{"compound": "Na2CdBr4", "space_group": "Cmmm, #65", "method": "r2SCAN+rVV10 shifted to the HSE06 gap", "n(0)": 1.80, "optical dielectric constant": 3.22, "n at 589 nm": 1.83, "double refraction at long wavelengths": 0.021, "Δn at 589 nm": 0.024, "νd": 29}
{"compound": "La2NiCoO6", "space_group": "P21/c, #14", "method": "r2SCAN+U shifted to the HSE06 gap", "n(0)": 2.89, "optical dielectric constant": 8.37, "n at 589 nm": 3.76, "double refraction at long wavelengths": 0.050, "Δn at 589 nm": 0.160, "photon energy hν at the 1 per micron onset of direct absorption [eV]": 1.95}
{"compound": "NaBa3BiO6", "space_group": "R-3c, #167", "method": "r2SCAN shifted to the HSE06 gap", "n(0)": 1.96, "optical dielectric constant": 3.84, "n at 589 nm": 2.01, "double refraction at long wavelengths": 0.002, "Δn at 589 nm": 0.000, "νd": 24}
{"compound": "tavorite-type LiCr(PO4)F", "method": "r2SCAN+U shifted to the HSE06 gap", "n(0)": 1.71, "optical dielectric constant": 2.91, "n at 589 nm": 1.73, "double refraction at long wavelengths": 0.078, "Δn at 589 nm": 0.086, "νd": 45}
{"compound": "BiInSn2S5", "space_group": "Cmc21, #36", "method": "r2SCAN+rVV10 shifted to the HSE06 gap", "n(0)": 3.28, "optical dielectric constant": 10.8, "n at 589 nm": 4.09, "double refraction at long wavelengths": 0.250, "Δn at 589 nm": 0.828, "photon energy hν at the 1 per micron onset of direct absorption [eV]": 1.79}
{"compound": "TlBiCo2Cl8", "space_group": "R-3, #148", "method": "r2SCAN+U+rVV10 shifted to the HSE06 gap", "n(0)": 1.97, "optical dielectric constant": 3.88, "n at 589 nm": 2.03, "double refraction at long wavelengths": 0.020, "Δn at 589 nm": 0.025, "νd": 21}
{"compound": "Ca2BiFeO6", "space_group": "C2/m", "method": "r2SCAN+U shifted to the HSE06 gap", "n(0)": 2.25, "optical dielectric constant": 5.06, "n at 589 nm": 2.43, "double refraction at long wavelengths": 0.059, "Δn at 589 nm": 0.102, "photon energy hν at the 1 per micron onset of direct absorption [eV]": 2.55}
{"compound": "FrIF2", "space_group": "R-3m, #166", "method": "r2SCAN shifted to the HSE06 gap", "n(0)": 1.59, "optical dielectric constant": 2.52, "n at 589 nm": 1.61, "double refraction at long wavelengths": 0.197, "Δn at 589 nm": 0.213, "νd": 38}
{"compound": "Bi3O4F", "space_group": "C2/c, #15", "method": "r2SCAN shifted to the HSE06 gap", "n(0)": 2.17, "optical dielectric constant": 4.73, "n at 589 nm": 2.26, "double refraction at long wavelengths": 0.075, "Δn at 589 nm": 0.087, "νd": 19}
{"compound": "TlPbBiCl6", "space_group": "P-31c, #163", "method": "r2SCAN+rVV10 shifted to the HSE06 gap", "n(0)": 1.99, "optical dielectric constant": 3.97, "n at 589 nm": 2.07, "double refraction at long wavelengths": 0.033, "Δn at 589 nm": 0.034, "νd": 18}
{"compound": "Na7Co2O6", "space_group": "Cc, #9", "method": "r2SCAN+U shifted to the HSE06 gap", "n(0)": 1.73, "optical dielectric constant": 2.99, "n at 589 nm": 1.80, "double refraction at long wavelengths": 0.101, "Δn at 589 nm": 0.124, "photon energy hν at the 1 per micron onset of direct absorption [eV]": 2.55}
{"compound": "Pb3MgTa2O9", "space_group": "P-3m1, #164", "method": "r2SCAN shifted to the HSE06 gap + spin-orbit coupling", "n(0)": 2.46, "optical dielectric constant": 6.03, "n at 589 nm": 2.58, "double refraction at long wavelengths": 0.009, "Δn at 589 nm": 0.012, "νd": 16, "experiment": "Pb3MgTa2O9 (cubic perovskite, Pm-3m): refractive index 2.475 (single crystal)"}